Computed values

According to r2SCAN+U, β-MnO2 [P42/mnm] has a unit-cell volume of 55.44 Å³, a number of formula units Z of 2 and a volume per atom of 9.240 Å³.
According to MACE-MPA-0 (machine-learned potential), Hf2OSe [No. 160] has a conventional cell volume (hexagonal axes) of 184.6 Å³, a number of atoms in the cell of 12 and a volume per atom of 15.38 Å³.
At the PBEsol level, Nb6Mo5Al [Immm] shows a cell volume V (24 atoms) of 392.3 Å³.
At the PBE+U level, GdNi9Ge4 [No. 140] shows a unit-cell volume (Z = 4) of 738.6 Å³.
According to PBE, Mn6IrNi [P-6m2] has a volume of the unit cell of 90.30 Å³ and a number of atoms in the cell of 8.
At the PBEsol level, Al5P3BiSb [R3m] shows a unit cell volume (hexagonal axes, Z = 3) of 720.3 Å³.
At the r²SCAN level, A15 V3Pt shows a cell volume V of 110.2 Å³ and a number of atoms in the cell of 8.
According to PBE, CaO has a unit-cell volume (8 atoms) of 112.7 Å³.